Computed values

Nd6La13O28 in P-3m1 / r2SCAN / share of the equilibrium shape on its main form of face 54 %